First-principles data

ordered Nb3Se0.5S0.5 (Pm-3) by SevenNet-l3i5 (machine-learned potential) → energy of mixing from Nb3S and Nb3Se in the Pm-3n structure 3.608 meV/atom